Calculated properties

Q: What does r²SCAN give for CsNaHfTe3 in C2/c?
A: The total magnetic moment per atom is 0.00 μB per atom.

Task: estimate the r²SCAN result for Mg6Ni5Rh in Cmmm.
Answer: total magnetic moment per atom 0.03 μB per atom